Task: estimate the PBEsol+DMFT result for TiNbMn2 in P4/mmm.
Answer: largest screened d-shell local moment in the paramagnetic phase 0.286 μB, largest instantaneous d-electron local moment 1.914 μB and quasiparticle mass enhancement 1.372

Task: estimate the r²SCAN+rVV10 result for Mo5Si3(110) [I4/mcm] deposited on BaMg2Sb2(0001) [P-3m1] (remark: this method failed a lab check: work of separation).
Answer: interface separation energy 1.62 J m⁻²

Q: What does r²SCAN+rVV10 give for PdSe6Br2 in P-1?
A: The compression modulus is 21 GPa.

Q: What does PBEsol give for lithium tetrafluoroaurate (LiAuF4) in I4/mcm?
A: The direction-averaged hole mass mh (harmonic mean) is 1.953 m_0.

Q: What does r²SCAN+rVV10 give for Ag2TeCl6 in R-3?
A: The density-of-states mass of conduction electrons is 3.7 m_0, the conduction-band effective DOS at 300 K is 1.8e+20 cm^-3, the spacing of the two lowest CBs is 0.15 eV, the hole effective mass is 2.7 m_0, the valence-band density-of-states effective mass is 9.1 m_0 and the 300 K effective density of valence-band states NV is 6.9e+20 cm^-3.

Q: What does r²SCAN+rVV10 give for Rb2KH3 in Immm?
A: The r.m.s. amplitude of vibration of hydrogen parallel to the a axis at 298 K is 0.209 Å, the rms displacement of H along the b axis at 298 K is 0.211 Å and the r.m.s. amplitude of thermal vibration of H along the c-axis at T = 298 K is 0.208 Å.

Q: What does r2SCAN give for intermetallic Mo2Ir3Co3 in Pm (under uniaxial strain of +1% in the [100] direction)?
A: The mean atomic volume is 13.3 Å3/atom.

Task: estimate the r²SCAN + spin-orbit coupling result for Li2CdP4O12 in Pnma.
Answer: valence-band spin splitting 0.00 meV, valence-band spin-splitting coefficient α 0.00 eV Å, energy separation of the spin-split conduction bands 0.00 meV and CB spin-splitting coefficient α 0.00 eV Å

Task: estimate the Stillinger-Weber (force field) result for ordered ZnS0.5Se0.5 in P3m1 ((0001) plane strained biaxially by -0.5%).
Answer: mean atomic volume 21.3 Å3/atom

Task: estimate the r2SCAN result for intermetallic MnFe2Rh in I-4m2.
Answer: Mn-site Vzz -1.81 ×10²¹ V/m², EFG asymmetry (Mn) 0.00, size of the Mn NMR quadrupolar coupling CQ 14.5 MHz, Mn NQR frequency ν_NQR (highest line) 4.34 MHz, Rh-site Vzz 2.71 ×10²¹ V/m² and EFG asymmetry (Rh) 0.00

Q: What does r²SCAN+rVV10 give for intermetallic BaCaZnBi2 in Cmc21?
A: The lattice vibrational free energy at 50 K is 17 meV atom⁻¹, the lattice vibrational free energy at 100 K is 9 meV atom⁻¹, the lattice vibrational free energy at 200 K is -22 meV atom⁻¹, the lattice vibrational free energy at 298 K is -65 meV atom⁻¹, the lattice vibrational free energy at 600 K is -240 meV atom⁻¹ and the lattice vibrational free energy at 1000 K is -532 meV atom⁻¹.

Q: What does r2SCAN give for intermetallic HfNiRhGa in F-43m?
A: The elastic modulus c11 is 215 GPa, the elastic modulus c12 is 174 GPa and the elastic modulus c44 is 73.7 GPa.